DFT results

With PBEsol, at 300 K with vibrations, on the crystal relaxed again in that, we obtain for rock-salt CaSe (Fm-3m) a unit cell volume of 205.2 Å³, a number of formula units Z of 4 and a volume per atom of 25.65 Å³.
With r²SCAN+rVV10+SOC, we obtain for hexagonal WSi2 (P6222) a unit cell volume of 119.4 Å³ and a number of formula units Z of 3.